DFT results

KRuAs in P4/nmm, tetragonal by PBEsol => product of λ and the phonons' mean square energy 71 meV², logarithmic mean energy of the phonons that couple 13.4 meV
epsilon-Ti₂N in P4₂/mnm, tetragonal by PBEsol => product of λ and the phonons' mean square energy 537 meV², logarithmic mean energy of the phonons that couple 33.8 meV
Y4GeS3 in R-3m by PBEsol => product of λ and the phonons' mean square energy 142 meV², logarithmic mean energy of the phonons that couple 17.3 meV, thermodynamic critical field at 0 K 0 mT